Task: estimate the r2SCAN result for OsYLi₄O₆ (space group C2).
Answer: mean Bader charge (Li) 0.90 e, mean Bader charge (Y) 2.18 e, mean Bader charge (Os) 2.21 e and mean Bader charge (O) -1.33 e

Q: What does r2SCAN give for Ni₂Co (space group C2/c)?
A: The mean Bader charge (Co) is 0.17 e and the mean Bader charge (Ni) is -0.09 e.

Q: What does r²SCAN+U+rVV10 give for KV2Br8 (space group C2/m)?
A: The mean Bader charge (K) is 0.87 e, the mean Bader charge (V) is 1.63 e and the mean Bader charge (Br) is -0.52 e.

Q: What does r2SCAN give for TiNbFe2 (space group P4/mmm)?
A: The mean Bader charge (Ti) is 1.25 e, the mean Bader charge (Nb) is 0.73 e and the mean Bader charge (Fe) is -0.99 e.